Simulation summary

* TlI-type tin monosulfide, uniaxial [010] strain of -0.8%: r²SCAN+rVV10 longest distance from Sn to its first shell of neighbours 2.893 Å, mean transverse strain 0.078 %